Task: estimate the r2SCAN+rVV10 result for BiAu2InO4 [C2/c].
Answer: ρ_calc 10.00 g/cm3 and cohesive energy 4.00 eV/atom

Task: estimate the PET-OMat-S (machine-learned potential) result for half-Heusler NiHfSi (remark: doubtful).
Answer: average κL at 300 K 31.86 W m-1 K-1 and mean κ_lat of the monoisotopic crystal at T = 300 K 32.47 W m-1 K-1